DFT-PBEsol run on Pd6CuAu2Zn3 (Cmmm) finished: average distance between Cu and its 12 nearest neighbours = 2.784 Å